DFT-r2SCAN predicts that CaAl12O19 (calcium aluminum oxide) (P6_3mc, no. 186) (at 300 kelvin) has a cubic forces at classical thermal displacements percent of harmonic of 12, a four phonon percent of heat carrying phonons scattering of 10 and a tunnelling percent of conductivity of 41.

a learned potential, quasi-harmonic to first order, on a structure that the potential relaxed and DFT didn't gives the Sc-Co-Cu compound Sc3Co4Cu (Im-3m, no. 229) a thermal expansion along c at 300 K by a learned potential of 12.7 10⁻⁶/K.

DFT-r2SCAN predicts that Zr4GaGe3 (zirconium gallium germanide) (Pm, no. 6) has a resistivity times mean free path along worst axis of 36.3 ×10⁻¹⁶ Ω m².

PET-MAD-S 1.6 (machine-learned potential) predicts that Y3Sc3AuSi2 (yttrium scandium gold silicide) (P-62m, no. 189) has a lowest optical phonon at the zone centre (negative if imaginary) of 75.54 cm⁻¹.

DFT-PBEsol predicts that LaY2AlN (P4/mmm) has a density of states within about 0.4 eV of the Fermi level of 0.462 states/eV per atom, a shear modulus (Hill average) of 57.97 GPa, a Young's modulus (Hill average) of 141.8 GPa, a highest zone-centre vibration of the computed cell of 391.7 cm⁻¹, a Poisson's ratio (Hill average) of 0.223 and a longitudinal speed of sound in a polycrystal of 5.566 km/s.

a learned potential, on a structure that the potential relaxed and DFT didn't predicts that Ti4ReO2 (P63/mmc) has a volume by a learned potential, on a structure that it relaxed and DFT didn't of 12.38 Å³ per atom, a formation energy by a learned potential, on a structure that it relaxed and DFT didn't of -1.642 eV per atom and an energy above rivals by a learned potential, on a structure that it relaxed and DFT didn't of 98 meV per atom.

r2SCAN+U gives Li4Mn3Cr(PO4)4 (Pm, no. 6) an electron mass (along b) of 1.6 m_e and an electron mass (along a) of 49 m_e.

DFT-r2SCAN predicts that Y2AlTeSeBr3Cl2 (P-1) has a density of 3.50 g/cm³, an energy above competing phases of 27 meV/atom and a cohesive energy of 4.22 eV/atom.

DFT-r2SCAN gives an arsenic-for-tellurium substitution (site 2 of 2) in Cd7S2Se3Te2 (Cm, no. 8) (1/6 substitution) a lattice constant a of 7.511 Å, a lattice constant b of 4.337 Å, a lattice constant c of 25.20 Å, a mean distance from the doped site to its 4 nearest neighbours of 2.586 Å and a change in volume per atom of -1.204 %.

DFT-r2SCAN predicts that diffusion of the As_Si-Va_Si complex in orthorhombic NiSi (Pnma, no. 62) has a migration barrier (along [0 1 0]) of 1.51 eV, a top of the highest hop in which the guest moves of 1.15 eV and a upper bound on the migration barrier (in all three dimensions) of 1.89 eV.

DFT-HSE06 gives neutral carbon in an interstitial position in Au-Cu-Zn compound Au2Cu3Zn3 (Pmmm, no. 47) (32-atom cell, μ_i = μ_i(pure element)) (remark: doubtful: it includes the strain energy of another functional's geometry) a formation energy of 3.3 eV.

r2SCAN+U predicts that K2MnU3O11 (potassium manganese uranium oxide) (R-3c, no. 167) has a field gradient Vzz (K) of 0.53 ×10²¹ V/m², a field gradient's asymmetry (K) of 0.00, a quadrupole coupling size (K) of 0.766 MHz, a highest NQR line (K) of 0.383 MHz, a field gradient Vzz (Mn) of 1.00 ×10²¹ V/m² and a field gradient's asymmetry (Mn) of 0.00.

DFT-r2SCAN gives RhPd9Pt2 (P4/mmm) a states at the Fermi level of 1.40 per eV per atom.

DFT-r2SCAN gives Rh4SbAs3 (Pm, no. 6) a volume of 16 Å³/atom.

DFT-r2SCAN gives CaZrSi2O7 (C2, no. 5) (remark: signs depend on the cell's orientation) a piezoelectric stress coefficient (e34) of -0.75 C/m² and a piezoelectric stress coefficient (e36) of -0.06 C/m².

DFT-HSE06 gives C5H10N2O6 (P2_1, no. 4) a computed least direct gap of 6.58 eV and a computed band gap with spin-orbit coupling of 6.58 eV.